DFT results

tetragonal Sr2SnTiO6 [P4/mmm, tetragonal] by GGA-PBE → unit cell volume 130.4 Å³, number of formula units Z 1
tetragonal Ba2Cd [I4/mmm, tetragonal] by r²SCAN → volume of the conventional unit cell (Z = 2) 284.4 Å³
SC16 GaAs [Pa-3, cubic] by GFN1-xTB (tight binding) → volume of the unit cell 353.5 Å³, number of formula units Z 8
Ru2Al3 [I4/mmm] by MACE-MPA-0 (machine-learned potential) → unit cell volume (10 atoms) 137.8 Å³, volume per atom 13.78 Å³
monoclinic TiIr2 [C2/m, monoclinic] by MACE-MPA-0 (machine-learned potential) → unit cell volume 176.9 Å³, number of atoms in the cell 12
PbBi2S4 [Pnma] by r²SCAN → cell volume 730.2 Å³, number of formula units Z 4
Ti3Se2O4 [C2] by GGA-PBE → unit cell volume (Z = 2) 455.2 Å³
β-cristobalite SiO2 [I-42d, tetragonal] by PET-MAD-S 1.6 (machine-learned potential) → unit cell volume (Z = 4) 179.7 Å³
tetragonal HfTaB2 [P4/mmm, tetragonal] by LDA → volume of the conventional unit cell (Z = 1) 49.65 Å³
tetragonal AgBS2 [I-42d, tetragonal] by PET-OMat-S+D3(BJ) (machine-learned potential) → cell volume (16 atoms) 251.6 Å³, volume per atom 15.72 Å³
monoclinic BaCa2F6 [C2/m, monoclinic] by GGA-PBE → unit cell volume 289.8 Å³, number of atoms in the cell 18
tetragonal AlPO4 [I-4, tetragonal] by r²SCAN → cell volume V (12 atoms) 184.1 Å³